* BaZn3P3 (space group No. 223): r2SCAN meta-GGA electric field gradient asymmetry η at the phosphorus nucleus 0.00
* La2IrCu3 (space group No. 69): r2SCAN meta-GGA ε″ (interband, 0.5 eV) 62, ε″ (interband, 0.75 eV) 45, ε″ (interband, 1 eV) 26, ε″ (interband, 1.25 eV) 21, ε″ (interband, 1.5 eV) 20, ε″ (interband, 2 eV) 19
* Cs3SbF8 (space group P63mc): r2SCAN meta-GGA cesium electric field gradient (Vzz) -4.90 ×10²¹ V/m², electric field gradient asymmetry η at the cesium nucleus 0.19, size of the Cs NMR quadrupolar coupling CQ 0.406 MHz, Cs NQR frequency ν_NQR (highest line) 0.087 MHz, antimony electric field gradient (Vzz) -1.84 ×10²¹ V/m², electric field gradient asymmetry η at the antimony nucleus 0.00
* Ti4RhPt3 (space group No. 6): r2SCAN meta-GGA shear modulus 62.4 GPa, Young's modulus 168 GPa, negative ratio of transverse to axial strain 0.35, calculated density 11.5 g/cm3, bulk modulus 170 GPa, universal elastic anisotropy (AU) 0.78